Simulation summary

SrSnO3 (Imma), Li on Sr's site; r2SCAN with HSE06 band edges (remark: The perfect crystal gains by a distortion that a defect or a carrier set off in another calculation, so it is probably unstable at 0 K, and these numbers are for the undistorted form); emission linewidth at 300 K for electron capture by the 0 charge state 0.60 eV
YCo3B2 (P6/mmm); r2SCAN; electronic DOS in a window of about ±0.2 eV centered on the Fermi energy 0.552 states/eV per atom; isotropically averaged Drude plasma energy 4.316 eV; ħω_p,ab 2.401 eV; intraband plasma energy for polarisation parallel to the c axis 6.660 eV; product of resistivity and electron mean free path, averaged over directions 10.50 10⁻¹⁶ Ω m²; in-plane ρ0 × λ (⊥ c) 29.00 10⁻¹⁶ Ω m²